Computed values

YNiTiS5 (P3) | a learned potential, harmonic, on a structure that the potential relaxed and DFT didn't | edge ratio ν_high/ν_low of the lowest-lying vibrational band gap predicted by an ML potential (1 for a gapless spectrum): 1 | MLIP zero-point energy E_ZPE: 43.0 meV atom⁻¹ | MLIP vibrational entropy S_vib at 298 K: 212.8 J/(mol K)
Zn2Y2Se5 (P-4m2, tetragonal) | PET-MAD, harmonic, on a structure that the potential relaxed and DFT didn't | edge ratio ν_high/ν_low of the lowest-lying vibrational band gap predicted by an ML potential (1 for a gapless spectrum): 1 | MLIP zero-point energy E_ZPE: 27.3 meV atom⁻¹ | MLIP vibrational entropy S_vib at 298 K: 326.7 J/(mol K)
Freon 116 (C2F6) (C2/m, monoclinic) | a learned potential, harmonic, on a structure that the potential relaxed and DFT didn't | edge ratio ν_high/ν_low of the lowest-lying vibrational band gap predicted by an ML potential (1 for a gapless spectrum): 1.1 | MLIP zero-point energy E_ZPE: 103.7 meV atom⁻¹ | MLIP vibrational entropy S_vib at 298 K: 181.6 J/(mol K)
Lu7YInAl7O24 (P-1) | a learned potential, harmonic, on a structure that the potential relaxed and DFT didn't | edge ratio ν_high/ν_low of the lowest-lying vibrational band gap predicted by an ML potential (1 for a gapless spectrum): 1.01 | MLIP zero-point energy E_ZPE: 73.6 meV atom⁻¹ | MLIP vibrational entropy S_vib at 298 K: 676 J/(mol K)
NiSi2O5 (P2/c, monoclinic) | PET-OMat, harmonic, on a structure that the potential relaxed and DFT didn't | edge ratio ν_high/ν_low of the lowest-lying vibrational band gap predicted by an ML potential (1 for a gapless spectrum): 1.11 | MLIP zero-point energy E_ZPE: 90.4 meV atom⁻¹ | MLIP vibrational entropy S_vib at 298 K: 123.2 J/(mol K)
Ru4TaSc2Ge (P4/mmm, tetragonal), element: Ge | a learned potential, harmonic, on a structure that the potential relaxed and DFT didn't | edge ratio ν_high/ν_low of the lowest-lying vibrational band gap predicted by an ML potential (1 for a gapless spectrum): 1.17 | MLIP zero-point energy E_ZPE: 35.8 meV atom⁻¹ | MLIP vibrational entropy S_vib at 298 K: 234.4 J/(mol K) | average vibrational frequency of Ge from a machine-learning potential: 160 cm^-1 | MLIP-predicted per-axis RMS thermal displacement of Ge atoms at 298 K: 0.070 Å
ZrTa3C4 (I4/mmm), element: Ta | a learned potential, harmonic, on a structure that the potential relaxed and DFT didn't | edge ratio ν_high/ν_low of the lowest-lying vibrational band gap predicted by an ML potential (1 for a gapless spectrum): 1.31 | MLIP zero-point energy E_ZPE: 71.4 meV atom⁻¹ | MLIP vibrational entropy S_vib at 298 K: 155.2 J/(mol K) | average vibrational frequency of Ta from a machine-learning potential: 142 cm^-1 | MLIP-predicted per-axis RMS thermal displacement of Ta atoms at 298 K: 0.050 Å
MoSiO5 (P4/n) | PET-MAD, harmonic, on a structure that the potential relaxed and DFT didn't | edge ratio ν_high/ν_low of the lowest-lying vibrational band gap predicted by an ML potential (1 for a gapless spectrum): 1.09 | MLIP zero-point energy E_ZPE: 85.3 meV atom⁻¹ | MLIP vibrational entropy S_vib at 298 K: 113.4 J/(mol K)
NbTiCa2O6 (P2_1/c, monoclinic) | a learned potential, harmonic, on a structure that the potential relaxed and DFT didn't | edge ratio ν_high/ν_low of the lowest-lying vibrational band gap predicted by an ML potential (1 for a gapless spectrum): 1.03 | MLIP zero-point energy E_ZPE: 64.1 meV atom⁻¹ | MLIP vibrational entropy S_vib at 298 K: 183 J/(mol K)
MoBiO4 (Cmcm, orthorhombic) | a learned potential, harmonic, on a structure that the potential relaxed and DFT didn't | edge ratio ν_high/ν_low of the lowest-lying vibrational band gap predicted by an ML potential (1 for a gapless spectrum): 1 | MLIP zero-point energy E_ZPE: 62.3 meV atom⁻¹ | MLIP vibrational entropy S_vib at 298 K: 129.0 J/(mol K)
Au2Zn2O3 (P2_1/c, monoclinic) | PET-MAD, harmonic, on a structure that the potential relaxed and DFT didn't | edge ratio ν_high/ν_low of the lowest-lying vibrational band gap predicted by an ML potential (1 for a gapless spectrum): 1.1 | MLIP zero-point energy E_ZPE: 50.8 meV atom⁻¹ | MLIP vibrational entropy S_vib at 298 K: 205.1 J/(mol K)
Sc2GeS5 (Imm2, orthorhombic) | a learned potential, harmonic, on a structure that the potential relaxed and DFT didn't | edge ratio ν_high/ν_low of the lowest-lying vibrational band gap predicted by an ML potential (1 for a gapless spectrum): 1 | MLIP zero-point energy E_ZPE: 44.5 meV atom⁻¹ | MLIP vibrational entropy S_vib at 298 K: 208.0 J/(mol K)
HfCrBaO6 (P-1, triclinic) | PET-MAD, harmonic, on a structure that the potential relaxed and DFT didn't | edge ratio ν_high/ν_low of the lowest-lying vibrational band gap predicted by an ML potential (1 for a gapless spectrum): 1.09 | MLIP zero-point energy E_ZPE: 67.8 meV atom⁻¹ | MLIP vibrational entropy S_vib at 298 K: 207.9 J/(mol K)
NbSn2SiS6 (P1, triclinic) | PET-MAD, harmonic, on a structure that the potential relaxed and DFT didn't | edge ratio ν_high/ν_low of the lowest-lying vibrational band gap predicted by an ML potential (1 for a gapless spectrum): 1.02 | MLIP zero-point energy E_ZPE: 39.8 meV atom⁻¹ | MLIP vibrational entropy S_vib at 298 K: 320 J/(mol K)
BiTiF7 (P21) | a learned potential, harmonic, on a structure that the potential relaxed and DFT didn't | edge ratio ν_high/ν_low of the lowest-lying vibrational band gap predicted by an ML potential (1 for a gapless spectrum): 1 | MLIP zero-point energy E_ZPE: 50.4 meV atom⁻¹ | MLIP vibrational entropy S_vib at 298 K: 238.5 J/(mol K)
SrCaSc2O5 (Cmcm) | PET-MAD, harmonic, on a structure that the potential relaxed and DFT didn't | edge ratio ν_high/ν_low of the lowest-lying vibrational band gap predicted by an ML potential (1 for a gapless spectrum): 1 | MLIP zero-point energy E_ZPE: 59.8 meV atom⁻¹ | MLIP vibrational entropy S_vib at 298 K: 174.6 J/(mol K)
MgSi2Se5 (Pmma) | PET-MAD, harmonic, on a structure that the potential relaxed and DFT didn't | edge ratio ν_high/ν_low of the lowest-lying vibrational band gap predicted by an ML potential (1 for a gapless spectrum): 1.12 | MLIP zero-point energy E_ZPE: 37.9 meV atom⁻¹ | MLIP vibrational entropy S_vib at 298 K: 260.8 J/(mol K)
Pt2TaB (P-3m1, trigonal) | PET-MAD, harmonic, on a structure that the potential relaxed and DFT didn't | edge ratio ν_high/ν_low of the lowest-lying vibrational band gap predicted by an ML potential (1 for a gapless spectrum): 1.85 | MLIP zero-point energy E_ZPE: 43.9 meV atom⁻¹ | MLIP vibrational entropy S_vib at 298 K: 122.8 J/(mol K)
Hg2Cu2SiSe5 (P-4, tetragonal) | PET-MAD, harmonic, on a structure that the potential relaxed and DFT didn't | edge ratio ν_high/ν_low of the lowest-lying vibrational band gap predicted by an ML potential (1 for a gapless spectrum): 1.56 | MLIP zero-point energy E_ZPE: 26.7 meV atom⁻¹ | MLIP vibrational entropy S_vib at 298 K: 412 J/(mol K)
HfMnBi2S6 (C2/m, monoclinic) | PET-OMat, harmonic, on a structure that the potential relaxed and DFT didn't | edge ratio ν_high/ν_low of the lowest-lying vibrational band gap predicted by an ML potential (1 for a gapless spectrum): 1.07 | MLIP zero-point energy E_ZPE: 30.6 meV atom⁻¹ | MLIP vibrational entropy S_vib at 298 K: 364 J/(mol K)
AuCa4Sb3 (Cc, monoclinic) | PET-MAD, harmonic, on a structure that the potential relaxed and DFT didn't | edge ratio ν_high/ν_low of the lowest-lying vibrational band gap predicted by an ML potential (1 for a gapless spectrum): 1 | MLIP zero-point energy E_ZPE: 22.0 meV atom⁻¹ | MLIP vibrational entropy S_vib at 298 K: 343.2 J/(mol K)
RuBa3O5 (Pnnm, orthorhombic) | PET-OMat, harmonic, on a structure that the potential relaxed and DFT didn't | edge ratio ν_high/ν_low of the lowest-lying vibrational band gap predicted by an ML potential (1 for a gapless spectrum): 1.08 | MLIP zero-point energy E_ZPE: 43.3 meV atom⁻¹ | MLIP vibrational entropy S_vib at 298 K: 256.5 J/(mol K)
SnTi2O6 (P2_1/c, monoclinic) | PET-MAD, harmonic, on a structure that the potential relaxed and DFT didn't | edge ratio ν_high/ν_low of the lowest-lying vibrational band gap predicted by an ML potential (1 for a gapless spectrum): 1 | MLIP zero-point energy E_ZPE: 70.7 meV atom⁻¹ | MLIP vibrational entropy S_vib at 298 K: 153.9 J/(mol K)
WY3N5 (Pnma, orthorhombic) | PET-MAD, harmonic, on a structure that the potential relaxed and DFT didn't | edge ratio ν_high/ν_low of the lowest-lying vibrational band gap predicted by an ML potential (1 for a gapless spectrum): 1.13 | MLIP zero-point energy E_ZPE: 63.4 meV atom⁻¹ | MLIP vibrational entropy S_vib at 298 K: 197.1 J/(mol K)